La2GeI2 (R-3m) / r²SCAN+D4 / lowest directional κL at room temperature (r2SCAN, phonon BTE) 0.62 W/mK / fraction of the phonon thermal conductivity carried by interband tunneling at room temperature (r2SCAN BTE) 2 % / mean relative phonon linewidth at room temperature (dispersion-corrected r2SCAN) 1.2 % / lattice thermal conductivity anisotropy κ_max/κ_min at room temperature (dispersion-corrected r2SCAN) 7.5 / phonon mean free path at which the normalized cumulative κL reaches 0.5 (BTE with r2SCAN, T = 300 K) 39.3 nm / directionally averaged lattice thermal conductivity κl at room temperature for a monoisotopic composition (Peierls–Boltzmann equation, r2SCAN) 3.32 W/mK
HfSe3 (hafnium triselenide) (P21/m) / r²SCAN+D4 / lowest directional κL at room temperature (r2SCAN, phonon BTE) 0.70 W/mK / fraction of the phonon thermal conductivity carried by interband tunneling at room temperature (r2SCAN BTE) 2 % / mean relative phonon linewidth at room temperature (dispersion-corrected r2SCAN) 2.3 % / lattice thermal conductivity anisotropy κ_max/κ_min at room temperature (dispersion-corrected r2SCAN) 11.4 / phonon mean free path at which the normalized cumulative κL reaches 0.5 (BTE with r2SCAN, T = 300 K) 40.3 nm / directionally averaged lattice thermal conductivity κl at room temperature for a monoisotopic composition (Peierls–Boltzmann equation, r2SCAN) 4.40 W/mK